## cubic RbF(100)/rhombohedral BaTiO$_3$(11$\bar{2}$0) stack
r²SCAN+rVV10 with HSE06 band edges results
valence offset (film less substrate): -2.16 eV
conduction offset (film less substrate): 1.92 eV